First-principles data

crystal & symmetry & method & result \\
\hline
zinc-blende ZnSe & F-43m & GGA-PBE & cell volume V 188.8 Å³; number of formula units Z 4; volume per atom 23.60 Å³ \\
HfTiSi2 & Pmc21 & PET-OMat-S (machine-learned potential) & unit-cell volume (8 atoms) 129.2 Å³; volume per atom 16.15 Å³ \\
NaAgCdS$_{2}$ & P3m1 & r²SCAN & conventional cell volume (Z = 1) 108.8 Å³ \\
SrCoN & P4$_{2}$/mmc & r2SCAN+rVV10 & volume of the conventional unit cell 100.2 Å³; number of atoms in the cell 6 \\
MoRu & R-3m & PET-MAD-S 1.6 (machine-learned potential) & unit cell volume (hexagonal axes) 88.17 Å³; number of formula units Z 3 \\
Ra$_{2}$TiO$_{3}$(TeO$_{3}$) & R3m & r²SCAN & conventional cell volume (hexagonal axes) 478.8 Å³; number of atoms in the cell 30 \\
Hg4SSe2Te & P3m1 & PET-OMat-S (machine-learned potential) & unit cell volume 250.9 Å³; number of formula units Z 1 \\
Na$_{2}$Ca$_{11}$Mg$_{21}$Ga$_{2}$O$_{36}$ & P3m1 & PBE0 & cell volume (Z = 1) 773.3 Å³ \\